| compound | method | result |
|---|---|---|
| Rb₃AuO(110) (Pm3̄m)/HfZrO₄(001) (P1̄) [baddeleyite (001)] interface | r²SCAN+rVV10 with HSE06 band edges | barrier height for holes going from Rb₃AuO to HfZrO₄ 3.04 eV; barrier height for electrons going from HfZrO₄ to Rb₃AuO -1.35 eV |
| InGaO₃(0001) (P6₃/mmc)/Bi₂O₂Se(112) (I4/mmm) interface | r²SCAN+rVV10 with HSE06 band edges | barrier height for holes going from InGaO₃ to Bi₂O₂Se -1.96 eV |
| AcOBr(001) (P4/nmm)/AlInAs₂(001) (P4̄m2) [zincblende (100)] interface | r²SCAN+rVV10 with HSE06 band edges | barrier height for holes going from AcOBr to AlInAs₂ -2.79 eV; barrier height for electrons going from AlInAs₂ to AcOBr 0.99 eV |
| P41212 SiO2(100) on F-43m InAs(110) | r²SCAN+rVV10 with HSE06 band edges | barrier height for holes going from SiO₂ to InAs -3.40 eV; barrier height for electrons going from InAs to SiO₂ 3.86 eV |